Compound & Space group & Theory & Hole mass (harmonic mean over directions) [m_e] \\
\hline
BeCdZn2Se4 & R3m & r²SCAN+D3(BJ)-ATM & 0.402 \\
Cd3BeSeTe3 & R3m, rhombohedral & GGA-PBEsol & 0.184 \\
Sn4S7O & P1, triclinic & MS1 & 0.899 \\